DFT results

Ca2NpIr3 (R-3m), 237Np Mössbauer spectrum / DFT (r2SCAN) / δ(Np) relative to NpAl2 -44 mm/s